First-principles data

| crystal | space group | functional | result |
|---|---|---|---|
| monoclinic Al<sub>5</sub>GaSb<sub>6</sub> | Pm | PET-MAD-S 1.6+D3(BJ) (machine-learned potential) | volume of the unit cell 347.8 Å³; number of formula units Z 1; volume per atom 28.98 Å³ |
| fergusonite lanthanum orthoniobate | C2/c | r²SCAN+rVV10 | unit cell volume (24 atoms) 330.5 Å³; volume per atom 13.77 Å³ |